DFT results

[r2SCAN+rVV10] C24H14 (P21/c): mh* (∥ b) = 1.7 mₑ, hole effective mass at 15° from the a axis = 21 mₑ
[r2SCAN] rhombohedral Ho3ScO6 (R-3, no. 148): effective mass of holes in the a–b plane = 4.5 mₑ, mh* along c = 11 mₑ
[r2SCAN+rVV10] rhombohedral K2Ag2MgCl6 (R-3m, no. 166): effective mass of holes in the a–b plane = 1.9 mₑ
[r2SCAN+rVV10] Na3PbIn3Br8 (R-3m): effective mass of holes in the a–b plane = 3.5 mₑ, mh* along c = 0.42 mₑ
[r2SCAN+rVV10] triclinic C14H20CoCuN4O12 (P-1, no. 2): mh* along [110] = 7.9 mₑ
[r2SCAN+U] rhombohedral GaVF6 (R-3, no. 148): effective mass of holes in the a–b plane = 17 mₑ, mh* along c = 40 mₑ
[r2SCAN+U] trigonal MgMoF6 (P-31c, no. 163): effective mass of holes in the a–b plane = 28 mₑ
[r2SCAN] tetragonal SmTb(PO4)2 (I-4m2, no. 119): effective mass of holes in the a–b plane = 2.5 mₑ, mh* along c = 8.3 mₑ
[r2SCAN] rhombohedral MgCdO2 (R-3m, no. 166): effective mass of holes in the a–b plane = 2.1 mₑ, mh* along c = 0.78 mₑ
[r2SCAN+rVV10] Ta2Se9 (C2/c): effective mass of holes at 14° to the bc-plane normal = 1.3 mₑ, hole effective mass at 14° from the c axis = 5.6 mₑ, mh* (∥ b) = 6.9 mₑ
[r2SCAN+rVV10] Ag2GeBr4 (Fdd2): mh* (∥ b) = 1.7 mₑ, mh* along c = 1.9 mₑ, hole effective mass along a = 2.3 mₑ
[r2SCAN+rVV10] monoclinic Cs3Rb2InCl6 (C2/m, no. 12): mh* (∥ b) = 2.3 mₑ, mh* along c = 3.9 mₑ